Computed values

r2SCAN gives SnGa$_{5}$Mg$_{6}$ (Immm) an average QTAIM atomic volume of Mg of 6.9 Å³, an average QTAIM atomic volume of Ga of 30.6 Å³ and an average QTAIM atomic volume of Sn of 36.7 Å³.
r2SCAN gives Zn$_{12}$Ir$_{5}$Sr$_{2}$ (R-3m) an average QTAIM atomic volume of Sr of 18.2 Å³, an average QTAIM atomic volume of Ir of 19.4 Å³ and an average QTAIM atomic volume of Zn of 15.1 Å³.
r2SCAN predicts that Co$_{10}$FeMn$_{4}$Ge$_{5}$ (R-3m) has an average QTAIM atomic volume of Mn of 10.0 Å³, an average QTAIM atomic volume of Fe of 10.2 Å³, an average QTAIM atomic volume of Co of 11.4 Å³ and an average QTAIM atomic volume of Ge of 13.2 Å³.
r2SCAN gives HfAgAuZn (F-43m) an average QTAIM atomic volume of Hf of 13.6 Å³, an average QTAIM atomic volume of Ag of 18.9 Å³, an average QTAIM atomic volume of Au of 23.1 Å³ and an average QTAIM atomic volume of Zn of 13.7 Å³.
r2SCAN gives ThLiNaS$_{3}$ (P2$_{1}$/m) an average QTAIM atomic volume of Na of 9.4 Å³, an average QTAIM atomic volume of Li of 4.1 Å³, an average QTAIM atomic volume of Th of 20.9 Å³ and an average QTAIM atomic volume of S of 34.6 Å³.
r2SCAN predicts that Th2N2Se (P-3m1) has an average QTAIM atomic volume of Th of 20.0 Å³, an average QTAIM atomic volume of N of 15.6 Å³ and an average QTAIM atomic volume of Se of 30.6 Å³.
r2SCAN+rVV10 gives RhLa$_{2}$As$_{2}$ (P6$_{3}$/mmc) an average QTAIM atomic volume of La of 22.3 Å³, an average QTAIM atomic volume of Rh of 21.5 Å³ and an average QTAIM atomic volume of As of 29.0 Å³.
r2SCAN predicts that Ag$_{2}$SrF$_{4}$ (Cmmm) has an average QTAIM atomic volume of Ag of 17.9 Å³, an average QTAIM atomic volume of Sr of 16.0 Å³ and an average QTAIM atomic volume of F of 13.2 Å³.
r2SCAN predicts that Ga$_{8}$RhSc$_{2}$ (P4/mmm) has an average QTAIM atomic volume of Sc of 11.3 Å³, an average QTAIM atomic volume of Rh of 19.1 Å³ and an average QTAIM atomic volume of Ga of 17.9 Å³.
r2SCAN+U+rVV10 gives VRuCl$_{6}$ (P31m) an average QTAIM atomic volume of Ru of 12.9 Å³, an average QTAIM atomic volume of V of 9.3 Å³ and an average QTAIM atomic volume of Cl of 27.3 Å³.
r2SCAN gives MgAu8Sn2 (Immm) an average QTAIM atomic volume of Mg of 5.5 Å³, an average QTAIM atomic volume of Au of 20.9 Å³ and an average QTAIM atomic volume of Sn of 19.8 Å³.
r2SCAN gives Nb$_{7}$Mg$_{5}$La$_{3}$Ba$_{9}$O$_{36}$ (Pmm2) an average QTAIM atomic volume of Ba of 21.3 Å³, an average QTAIM atomic volume of La of 19.2 Å³, an average QTAIM atomic volume of Mg of 4.6 Å³, an average QTAIM atomic volume of Nb of 8.8 Å³ and an average QTAIM atomic volume of O of 13.2 Å³.
r2SCAN gives Pd$_{7}$Sr$_{2}$ (R-3m) an average QTAIM atomic volume of Sr of 17.8 Å³ and an average QTAIM atomic volume of Pd of 19.5 Å³.
r2SCAN predicts that BaTiS3 (Cc) has an average QTAIM atomic volume of Ba of 26.6 Å³, an average QTAIM atomic volume of Ti of 8.8 Å³ and an average QTAIM atomic volume of S of 27.7 Å³.
r2SCAN predicts that Nb$_{2}$LaNaO$_{7}$ (I-4m2) has an average QTAIM atomic volume of Na of 9.8 Å³, an average QTAIM atomic volume of La of 17.3 Å³, an average QTAIM atomic volume of Nb of 9.3 Å³ and an average QTAIM atomic volume of O of 15.8 Å³.
r2SCAN predicts that Sn$_{2}$RhMg$_{3}$ (Immm) has an average QTAIM atomic volume of Mg of 6.7 Å³, an average QTAIM atomic volume of Rh of 28.3 Å³ and an average QTAIM atomic volume of Sn of 37.7 Å³.